DFT results

r2SCAN with the coupling to phonons run on ScZr3MoTc7 [Cm] finished: electronic heat capacity coefficient calculated with r2SCAN, after any correction for spin-orbit interaction = 62.66 mJ/(mol K²)
Eliashberg theory (on r2SCAN's linear response, with PBEsol's spin-orbit correction) run on TiSb2 [I4/mcm, No. 140] finished: electronic heat capacity coefficient calculated with r2SCAN, after any correction for spin-orbit interaction = 1.24 mJ/(mol K²), anisotropic Eliashberg Tc (r2SCAN, with any spin-orbit correction) = 0.0 K, electron-phonon mass enhancement parameter λ = 0.10, Tc (iso. Eliashberg, r2SCAN, incl. any SOC correction) = 0.0 K, r2SCAN λ⟨ω²⟩ with spin-orbit correction where applied = 39 meV², ωln = 15.1 meV
r2SCAN with the coupling to phonons run on Mg3B5C [R32, No. 155] finished: electronic heat capacity coefficient calculated with r2SCAN, after any correction for spin-orbit interaction = 2.38 mJ/(mol K²)
r2SCAN with the coupling to phonons run on Cu5SrP2 [Immm, No. 71] finished: electronic heat capacity coefficient calculated with r2SCAN, after any correction for spin-orbit interaction = 7.31 mJ/(mol K²)